First-principles data

RaIrCl6 [C2/c]
functional: r²SCAN+rVV10 shifted to the HSE06 gap
calculated absorption threshold measured from the band-gap energy: 0.02 eV
photon energy hν at the 10 per micron onset of direct absorption: 1.39 eV
α_dir(589 nm): 20 per μm
limiting efficiency of a 0.5-micrometre-thick solar cell based on the direct absorption spectrum: 30.1 %

monoclinic SnAg2BaSe2S2 [C2]
functional: r²SCAN+rVV10 shifted to the HSE06 gap
calculated absorption threshold measured from the band-gap energy: 1.26 eV
photon energy hν at the 10 per micron onset of direct absorption: 2.86 eV
α_dir(589 nm): 0.38 per μm
limiting efficiency of a 0.5-micrometre-thick solar cell based on the direct absorption spectrum: 8.4 %

rhombohedral dichromium triselenide [R-3m]
functional: r²SCAN+rVV10 shifted to the HSE06 gap
calculated absorption threshold measured from the band-gap energy: 0.86 eV
photon energy hν at the 10 per micron onset of direct absorption: 1.84 eV
α_dir(589 nm): 28 per μm
limiting efficiency of a 0.5-micrometre-thick solar cell based on the direct absorption spectrum: 6.6 %

orthorhombic Mg2PSe [Cmmm]
functional: r²SCAN shifted to the HSE06 gap
calculated absorption threshold measured from the band-gap energy: 0.24 eV
photon energy hν at the 10 per micron onset of direct absorption: 3.47 eV
α_dir(589 nm): 0.63 per μm
limiting efficiency of a 0.5-micrometre-thick solar cell based on the direct absorption spectrum: 17.2 %

monoclinic SrNbP2O8 [C2/m]
functional: r²SCAN shifted to the HSE06 gap
calculated absorption threshold measured from the band-gap energy: 0.11 eV
photon energy hν at the 10 per micron onset of direct absorption: 3.52 eV
α_dir(589 nm): 0.00 per μm
limiting efficiency of a 0.5-micrometre-thick solar cell based on the direct absorption spectrum: 5.0 %

Pb2PdO6 [Pnnm]
functional: r²SCAN shifted to the HSE06 gap
calculated absorption threshold measured from the band-gap energy: 0.80 eV
photon energy hν at the 10 per micron onset of direct absorption: 2.99 eV
α_dir(589 nm): 0.42 per μm
limiting efficiency of a 0.5-micrometre-thick solar cell based on the direct absorption spectrum: 11.5 %

triclinic TiLiO2 [P-1]
functional: r²SCAN+U shifted to the HSE06 gap
calculated absorption threshold measured from the band-gap energy: 0.35 eV
photon energy hν at the 10 per micron onset of direct absorption: 2.40 eV
α_dir(589 nm): 5.8 per μm
limiting efficiency of a 0.5-micrometre-thick solar cell based on the direct absorption spectrum: 21.4 %

monoclinic Tl6Br5F [C2/m]
functional: r²SCAN+rVV10 shifted to the HSE06 gap
calculated absorption threshold measured from the band-gap energy: 0.36 eV
photon energy hν at the 10 per micron onset of direct absorption: 3.51 eV
α_dir(589 nm): 0.00 per μm
limiting efficiency of a 0.5-micrometre-thick solar cell based on the direct absorption spectrum: 8.9 %

monoclinic ZrPu2Cs3Te6 [C2/m]
functional: r²SCAN+rVV10 shifted to the HSE06 gap
calculated absorption threshold measured from the band-gap energy: 0.01 eV
photon energy hν at the 10 per micron onset of direct absorption: 0.64 eV
α_dir(589 nm): 10 per μm
limiting efficiency of a 0.5-micrometre-thick solar cell based on the direct absorption spectrum: 18.7 %

trigonal IrLiKCl6 [P-31c]
functional: r²SCAN+rVV10 shifted to the HSE06 gap
calculated absorption threshold measured from the band-gap energy: 0.01 eV
photon energy hν at the 10 per micron onset of direct absorption: 1.35 eV
α_dir(589 nm): 0.00 per μm
limiting efficiency of a 0.5-micrometre-thick solar cell based on the direct absorption spectrum: 21.0 %

monoclinic TiLa4O4Se4 [C2/m]
functional: r²SCAN shifted to the HSE06 gap
calculated absorption threshold measured from the band-gap energy: 0.07 eV
photon energy hν at the 10 per micron onset of direct absorption: 2.14 eV
limiting efficiency of a 0.5-micrometre-thick solar cell based on the direct absorption spectrum: 29.1 %

KCuAsCl6 [C2]
functional: r²SCAN+rVV10 shifted to the HSE06 gap
calculated absorption threshold measured from the band-gap energy: 0.11 eV
α_dir(589 nm): 0.00 per μm
limiting efficiency of a 0.5-micrometre-thick solar cell based on the direct absorption spectrum: 10.6 %

monoclinic UMgRbTe3 [P21/m]
functional: r²SCAN+rVV10 shifted to the HSE06 gap
calculated absorption threshold measured from the band-gap energy: 0.02 eV
photon energy hν at the 10 per micron onset of direct absorption: 1.44 eV
α_dir(589 nm): 4.2 per μm
limiting efficiency of a 0.5-micrometre-thick solar cell based on the direct absorption spectrum: 27.8 %

CuPt-ordered InGaAs2 [R3m]
functional: r²SCAN+rVV10 shifted to the HSE06 gap
calculated absorption threshold measured from the band-gap energy: 0.07 eV
photon energy hν at the 10 per micron onset of direct absorption: 2.22 eV
α_dir(589 nm): 7.9 per μm
limiting efficiency of a 0.5-micrometre-thick solar cell based on the direct absorption spectrum: 13.6 %

tetragonal HgAuCs2Cl [P4/nmm]
functional: r²SCAN+rVV10 shifted to the HSE06 gap
calculated absorption threshold measured from the band-gap energy: 0.99 eV
photon energy hν at the 10 per micron onset of direct absorption: 1.39 eV
α_dir(589 nm): 19 per μm
limiting efficiency of a 0.5-micrometre-thick solar cell based on the direct absorption spectrum: 3.3 %

monoclinic IrLi3O4 [C2/m]
functional: r²SCAN shifted to the HSE06 gap
calculated absorption threshold measured from the band-gap energy: 0.04 eV
photon energy hν at the 10 per micron onset of direct absorption: 2.43 eV
α_dir(589 nm): 0.00 per μm
limiting efficiency of a 0.5-micrometre-thick solar cell based on the direct absorption spectrum: 16.5 %